Computed values

[PBEsol+DMFT] ordered Hf0.25Zr0.25Ti0.5N (space group No. 166): γ = 2.014 mJ/(mol K²)
[PBEsol+DMFT] FeGeAl (space group I4mm): γ = 25.851 mJ/(mol K²)
[PBEsol+DMFT] Pd1 Sc2 Zr1 (space group No. 123): γ = 11.176 mJ/(mol K²)
[PBEsol+DMFT] Al1 Rh3 (space group No. 221): γ = 9.276 mJ/(mol K²)
[PBEsol+DMFT] Ni1 Pd2(100) surface (space group No. 12), 9.8 Å thick film: γ = 30.69 mJ/(mol K²)
[PBEsol+DMFT] Ag1 In4 Ni1 (space group No. 123): γ = 5.814 mJ/(mol K²)
[PBEsol+DMFT] Fe2 Nb1 V1 (space group No. 123): γ = 14.088 mJ/(mol K²)
[PBEsol+DMFT] Al1 Mo1 (space group No. 51): γ = 2.912 mJ/(mol K²)
[PBEsol+DMFT] Mo3MnSn2C2 (space group P3m1), on the lattice of Mo3MnGa2C2: γ = 21.736 mJ/(mol K²)
[PBEsol+DMFT] Al1 Fe2 Mn1 Nb2 (space group No. 63): γ = 102.36 mJ/(mol K²)
[PBEsol+DMFT] Nb1 O4 Ti1(110) surface (space group No. 109), 7.1 Å thick film: γ = 3.420 mJ/(mol K²)
[PBEsol+DMFT] ZrGa2-type TiAl2, under biaxial strain of +0.75% in the (100) plane: γ = 3.045 mJ/(mol K²)
[PBEsol+DMFT] AlB2-type TiB2, under biaxial strain of -1.2% in the (10-10) plane: γ = 1.086 mJ/(mol K²); vs experiment: unstrained TiB2 (P6/mmm): Sommerfeld coefficient 1.08 mJ/(mol K²)
[PBEsol+DMFT] Co2Ni2InSb (space group P-6m2), (11-20) surface, 4.2 Å film (remark: not the ground state): γ = 77.46 mJ/(mol K²)
[PBEsol+DMFT] rhombohedral perovskite LaCuO3: γ = 3.705 mJ/(mol K²)
[PBEsol+DMFT] N1 Ti6 Y2 (space group No. 164): γ = 24.768 mJ/(mol K²)
[PBEsol+DMFT] Ru3 Ta2 (space group No. 139): γ = 10.360 mJ/(mol K²)
[PBEsol+DMFT] Ru1 Ti2 (space group No. 139): γ = 8.319 mJ/(mol K²)
[PBEsol+DMFT] Gd2CuO4 (space group I4/mmm): γ = 3.402 mJ/(mol K²)
[PBEsol+DMFT] Co2 Si2 Zr1 (space group No. 69): γ = 7.490 mJ/(mol K²)
[PBEsol+DMFT] Ti2TaGe (space group Fm-3m): γ = 7.888 mJ/(mol K²)
[PBEsol+DMFT] Ag5 Pd4(001) surface (space group No. 139), 6.0 Å thick film: γ = 6.174 mJ/(mol K²)
[PBEsol+DMFT] Ba1 La1 Ni2 Sb2 (space group No. 164): γ = 8.712 mJ/(mol K²)
[PBEsol+DMFT] Pt4Co4Si3Ge (space group Pm): γ = 37.46 mJ/(mol K²)